First-principles data

1. rhombohedral TlYS$_{2}$ (R$\bar{3}$m): r2SCAN (remark: without LO-TO splitting) highest-frequency Γ mode without LO–TO splitting 271 cm^-1